{"formula": "FeOF", "sg": "Pnma", "xc": "r2SCAN+U", "volume of the conventional unit cell (Z = 4) [Å³]": 137.2}
{"formula": "SnGeTeSe", "sg": "Pmc21", "xc": "optB86b-vdW", "unit cell volume [Å³]": 219.4, "number of atoms in the cell": 8}
{"formula": "BaVSe4", "sg": "P-1", "xc": "r2SCAN meta-GGA", "unit cell volume [Å³]": 942.5, "number of atoms in the cell": 36}
{"formula": "PtCuSn6", "sg": "R-3", "xc": "HSE06 hybrid DFT", "unit cell volume (hexagonal axes, Z = 3) [Å³]": 574.3}
{"formula": "InGa4P3As2", "sg": "Imm2", "xc": "GFN1-xTB (tight binding)", "unit cell volume [Å³]": 466.7, "number of formula units Z": 2}
{"formula": "CaFe2SiO6", "sg": "Cc", "xc": "r2SCAN+U", "volume of the conventional unit cell [Å³]": 462.8, "number of formula units Z": 4}
{"formula": "Mo6PtAl", "sg": "Pm-3", "xc": "DFT (PBEsol)", "conventional cell volume [Å³]": 120.7, "number of formula units Z": 1, "volume per atom [Å³]": 15.08}
{"formula": "Pb2Sn4S3Se3", "sg": "P-3m1", "xc": "r2SCAN meta-GGA", "volume of the unit cell [Å³]": 318.4, "number of formula units Z": 1}
{"formula": "Pt5PbGe", "sg": "P4/mmm", "xc": "r2SCAN-L", "unit cell volume (Z = 1) [Å³]": 121.2}
{"formula": "TiCrSe2", "sg": "P-3m1", "xc": "PET-OMat-S (machine-learned potential)", "conventional cell volume (Z = 1) [Å³]": 71.77}
{"formula": "Ag2Zn2ThSiO4(AsO4)2", "sg": "I41/acd", "xc": "r2SCAN meta-GGA", "unit-cell volume [Å³]": 1947, "number of atoms in the cell": 160, "volume per atom [Å³]": 12.17}
{"formula": "Ba8Sb3AsH4", "sg": "I4mm", "xc": "HSE06 hybrid DFT", "cell volume [Å³]": 998.9, "number of atoms in the cell": 32, "volume per atom [Å³]": 31.21}
{"formula": "YCuSe2", "sg": "P21/c", "xc": "r2SCAN meta-GGA", "unit cell volume [Å³]": 338.4, "number of atoms in the cell": 16, "volume per atom [Å³]": 21.15}
{"formula": "MoSSe", "sg": "R3m", "xc": "optB88-vdW", "unit cell volume (hexagonal axes, Z = 6) [Å³]": 359.4}
{"formula": "Na2SeO", "sg": "P-6m2", "xc": "DFT (PBE)", "unit cell volume (8 atoms) [Å³]": 158.2, "volume per atom [Å³]": 19.78}
{"formula": "Cs3BrCl2", "sg": "P-3m1", "xc": "DFT (PBE)", "unit cell volume [Å³]": 233.0, "number of atoms in the cell": 6, "volume per atom [Å³]": 38.84}